First-principles data

Compound  Symmetry  Method  Result
C2FeLi6MnO14P2  Pm  r2SCAN+U  electron density-of-states effective mass 25 mₑ; Nc at 300 K 3.1e+21 cm^-3; E(next same-spin CB) − E(lowest CB) 0.24 eV; DOS effective mass m*_DOS (holes) 22 mₑ; effective valence band density of states (300 K) 2.7e+21 cm^-3; VB1–VB2 splitting in the spin channel of the VBM 0.15 eV
Br6CsLaMg  P-31c  r2SCAN+rVV10  electron density-of-states effective mass 45 mₑ; Nc at 300 K 7.6e+21 cm^-3; energy separation to the next conduction band 0.00 eV; effective mass (holes) 6.9 mₑ; DOS effective mass m*_DOS (holes) 14 mₑ; effective valence band density of states (300 K) 1.3e+21 cm^-3
As2Ba3S8  R-3m  r2SCAN+rVV10  electron density-of-states effective mass 0.31 mₑ; Nc at 300 K 4.3e+18 cm^-3; energy separation to the next conduction band 0.10 eV; effective mass (holes) 0.99 mₑ; DOS effective mass m*_DOS (holes) 1.9 mₑ; effective valence band density of states (300 K) 6.7e+19 cm^-3
NaCmBr4  P-1  r2SCAN+rVV10  electron density-of-states effective mass 24 mₑ; Nc at 300 K 2.9e+21 cm^-3; E(next same-spin CB) − E(lowest CB) 0.04 eV; effective mass (holes) 3.8 mₑ; DOS effective mass m*_DOS (holes) 4.2 mₑ; effective valence band density of states (300 K) 2.2e+20 cm^-3
Cs2GeOS2  C2/m  r2SCAN+rVV10  electron density-of-states effective mass 0.46 mₑ; Nc at 300 K 7.9e+18 cm^-3; energy separation to the next conduction band 0.93 eV; effective mass (holes) 2.6 mₑ; DOS effective mass m*_DOS (holes) 3.3 mₑ; effective valence band density of states (300 K) 1.5e+20 cm^-3
CoHO5P  P-1  r2SCAN+U  electron density-of-states effective mass 6.6 mₑ; Nc at 300 K 4.2e+20 cm^-3; E(next same-spin CB) − E(lowest CB) 0.02 eV; effective mass (holes) 4.9 mₑ; DOS effective mass m*_DOS (holes) 9.0 mₑ; effective valence band density of states (300 K) 6.8e+20 cm^-3
Rb3InS3  C2/m  r2SCAN+rVV10  electron density-of-states effective mass 0.35 mₑ; Nc at 300 K 5.2e+18 cm^-3; energy separation to the next conduction band 1.22 eV; effective mass (holes) 6.9 mₑ; DOS effective mass m*_DOS (holes) 6.1 mₑ; effective valence band density of states (300 K) 3.7e+20 cm^-3
Ce3CrN6  Cmc21  DFT-r2SCAN  electron density-of-states effective mass 38 mₑ; Nc at 300 K 5.9e+21 cm^-3; energy separation to the next conduction band 0.00 eV; effective mass (holes) 2.7 mₑ; DOS effective mass m*_DOS (holes) 4.6 mₑ; effective valence band density of states (300 K) 2.5e+20 cm^-3
C2HK5N4  P4/ncc  r2SCAN+rVV10  electron density-of-states effective mass 6.7 mₑ; Nc at 300 K 4.4e+20 cm^-3; energy separation to the next conduction band 0.00 eV; effective mass (holes) 5.9 mₑ; DOS effective mass m*_DOS (holes) 8.6 mₑ; effective valence band density of states (300 K) 6.3e+20 cm^-3
AuNa3O2  Ibam  DFT-r2SCAN  electron density-of-states effective mass 1.9 mₑ; Nc at 300 K 6.6e+19 cm^-3; energy separation to the next conduction band 1.16 eV; effective mass (holes) 0.51 mₑ; DOS effective mass m*_DOS (holes) 1.1 mₑ; effective valence band density of states (300 K) 3e+19 cm^-3
MnPtI6  P-31m  r2SCAN+U+rVV10  electron density-of-states effective mass 6.7 mₑ; Nc at 300 K 4.4e+20 cm^-3; E(next same-spin CB) − E(lowest CB) 0.00 eV; effective mass (holes) 2.0 mₑ; DOS effective mass m*_DOS (holes) 3.5 mₑ; effective valence band density of states (300 K) 1.7e+20 cm^-3
Br8In3SnTl3  R-3m  r2SCAN+rVV10  electron density-of-states effective mass 0.30 mₑ; Nc at 300 K 4.1e+18 cm^-3; energy separation to the next conduction band 0.14 eV; effective mass (holes) 0.43 mₑ; DOS effective mass m*_DOS (holes) 0.78 mₑ; effective valence band density of states (300 K) 1.7e+19 cm^-3
KC3O3  Fddd  DFT-r2SCAN  electron density-of-states effective mass 6.1 mₑ; Nc at 300 K 3.8e+20 cm^-3; energy separation to the next conduction band 0.00 eV; effective mass (holes) 5.9 mₑ; DOS effective mass m*_DOS (holes) 7.7 mₑ; effective valence band density of states (300 K) 5.4e+20 cm^-3
LiSH  Pmc21  DFT-r2SCAN  electron density-of-states effective mass 0.56 mₑ; Nc at 300 K 1e+19 cm^-3; energy separation to the next conduction band 0.24 eV; effective mass (holes) 1.1 mₑ; DOS effective mass m*_DOS (holes) 1.3 mₑ; effective valence band density of states (300 K) 3.7e+19 cm^-3
As2NiO6  P-31m  r2SCAN+U  electron density-of-states effective mass 0.34 mₑ; Nc at 300 K 5e+18 cm^-3; E(next same-spin CB) − E(lowest CB) 0.89 eV; effective mass (holes) 3.4 mₑ; DOS effective mass m*_DOS (holes) 9.2 mₑ; effective valence band density of states (300 K) 7e+20 cm^-3
tungsten(VI) oxytetrabromide (WOBr4)  I4/m  r2SCAN+rVV10  electron density-of-states effective mass 1.4 mₑ; Nc at 300 K 4e+19 cm^-3; energy separation to the next conduction band 0.18 eV; effective mass (holes) 1.4 mₑ; DOS effective mass m*_DOS (holes) 3.4 mₑ; effective valence band density of states (300 K) 1.6e+20 cm^-3